Computed values

formula & space group & case & functional & density of states within about 0.4 eV of the Fermi energy [states/eV per atom] \\
\hline
AuTa$_{14}$S$_{2}$ & R$\bar{3}$ & - & OFR2 & 0.673 \\
AgCuRu$_{2}$Mg$_{4}$ & P4/mmm & 1 + 1 superlattice & rev-vdW-DF2 & 0.496 \\